Calculated properties

r2SCAN run on tetragonal CuFeO (space group P4/nmm, No. 129) finished: elastic constant (C11) = 238 GPa, elastic constant (C12) = 162 GPa, elastic constant (C13) = 136 GPa, elastic constant (C33) = 221 GPa, elastic constant (C44) = 61.9 GPa, elastic constant (C66) = 108 GPa
r2SCAN+rVV10 run on SrRh (space group R-3m) finished: layer thickness between outermost nuclei = 3.79 Å, layer strain when freed = 1.6 %, layer spacing in the crystal = 8.12 Å, shortest contact between layers = 4.77 Å
r2SCAN run on AlxB1−xP (x = 0.923) (space group F-43m, No. 216), random solid solution finished: mixing energy = 51.7 meV/atom, interaction parameter = 1.457 eV per shared site, density = 2.38 g/cm³, volume above Vegard's law = 0.1 %
r2SCAN run on Hf2S (space group P63/mmc), at 600 K finished: cubic forces at classical thermal displacements percent of harmonic = 21, four phonon percent of heat carrying phonons scattering = 19, tunnelling percent of conductivity = 0.00